{"formula": "HfO2", "sg": "Pbcn", "xc": "HSE06 hybrid DFT", "calculated Eg^dir [eV]": 6.456, "measured": "HfO2 (phase not stated): smallest direct gap = 5.9 eV"}
{"formula": "molybdenite (molybdenum(IV) sulfide)", "sg": "P63/mmc", "case": "P substitutional on Mo (P_Mo)", "xc": "r2SCAN+rVV10 with HSE06 band edges", "(1-/0) level relative to the valence band maximum [eV]": 0.47, "(1-/0) level's depth below the conduction band minimum [eV]": 1.00}
{"formula": "P63/mmc GaS(0001) on P-3m1 HfS2(0001)", "xc": "r2SCAN+rVV10", "ideal work of separation (W_sep) [J/m^2]": 0.283, "shortest interatomic distance across the interface [Å]": 3.72, "interfacial dipole [eV]": 0.00172}
{"formula": "CdPbC4N4S4", "sg": "C2", "xc": "optB88-vdW", "electron effective mass m* [m0]": 1.34}